weberite calcium pyroantimonate by r²SCAN, of the electrons alone, at long wavelengths => birefringence 0.019, refraction index 1.913
PbTi3O7 [I-4m2] by r²SCANh, of the electrons alone, at long wavelengths => birefringence 0.122, refraction index 2.515